DFT (r2SCAN) run on TlGaO2 [Ima2] finished: nearest neighbours (Ga–O) = 1.84 Å, nearest neighbours (Tl–O) = 2.60 Å